Computed values

According to DFT-r2SCAN, Th2Zr3Ge4 [P2_1/c] has a unit cell volume (Z = 2) of 395.3 Å³.
According to PBE+U, RbMn2O3 [R-3m] has a cell volume V (hexagonal axes, Z = 6) of 659.2 Å³ and a volume per atom of 18.31 Å³.
According to DFT-r2SCAN, RuCu [P-6m2] has a unit cell volume of 25.60 Å³ and a number of atoms in the cell of 2.
At the DFT-HSE06 level, Pb5TeO8 [P2_1/c] shows a volume of the conventional unit cell (Z = 4) of 994.0 Å³.
At the DFT-PBEsol level, CsSrInI6 [P312] shows a cell volume V of 460.5 Å³ and a number of formula units Z of 1.
At the DFT-r2SCAN level, ThHg6 [P4/mmm] shows a unit cell volume (Z = 1) of 180.4 Å³.
At the DFT-PBEsol level, Hf2Rh3 [I4/mmm] shows a unit cell volume of 162.1 Å³ and a number of atoms in the cell of 10.
According to B3LYP+SOC, Cd2SSe [I-42d] has a unit cell volume (16 atoms) of 454.1 Å³.
According to r2SCAN+rVV10, BaZnCl4 [Pnna] has a volume of the unit cell (Z = 4) of 670.3 Å³.
According to PET-OMAD-S (machine-learned potential), MgZnSe2 [R3m] has a volume of the conventional unit cell (hexagonal axes) of 290.7 Å³ and a number of formula units Z of 3.
At the PET-OMAD-S (machine-learned potential) level, Rh2IrAl3 [P4/mmm] shows a conventional cell volume of 79.10 Å³ and a number of atoms in the cell of 6.
According to MACE-MPA-0 (machine-learned potential), Li2GaBO4 [I-4] has a conventional cell volume (Z = 2) of 148.3 Å³.
At the PET-OMat-S (machine-learned potential) level, Sc2S2Te [P-3m1] shows a volume of the conventional unit cell (Z = 1) of 115.3 Å³ and a volume per atom of 23.07 Å³.
According to GFN1-xTB (tight binding), TaWMo2S8 [Pmm2] has a unit-cell volume of 205.5 Å³ and a number of atoms in the cell of 12.
According to DFT-r2SCAN, V2MoRu [Fm-3m] has a volume of the conventional unit cell of 220.0 Å³ and a number of atoms in the cell of 16.
According to DFT-PBE, Li2RhPd [Fm-3m] has a volume of the unit cell (16 atoms) of 205.8 Å³ and a volume per atom of 12.86 Å³.
According to r2SCAN+D4, HAs3O8 [P1] has a volume of the unit cell (Z = 1) of 147.1 Å³.
At the r2SCAN+rVV10 level, Nb2PdNiZn2In2 [P-4m2] shows a cell volume of 128.4 Å³, a number of atoms in the cell of 8 and a volume per atom of 16.05 Å³.
According to LDA+SOC, Pd7Ag [Fm-3m] has a unit cell volume of 459.5 Å³ and a number of atoms in the cell of 32.
According to DFT-r2SCAN, Mn5Co3N [P4/mmm] has a unit cell volume of 103.1 Å³ and a number of atoms in the cell of 9.
At the PET-OMat-S (machine-learned potential) level, AgMnO2 [C2/m] (remark: not the ground state) shows a volume of the unit cell (Z = 2) of 105.5 Å³ and a volume per atom of 13.18 Å³.
According to DFT-PBEsol, UPd2Sn3 [P6/mmm] (remark: not the ground state) has a unit cell volume of 129.6 Å³ and a number of formula units Z of 1.
At the MACE-MPA-0 (machine-learned potential) level, BiVO4 [Pbcn] shows a unit cell volume (Z = 4) of 329.8 Å³ and a volume per atom of 13.74 Å³.
At the DFT-PBE level, Ba2NdBiO6 [Fm-3m] shows a unit-cell volume of 693.2 Å³ and a number of formula units Z of 4.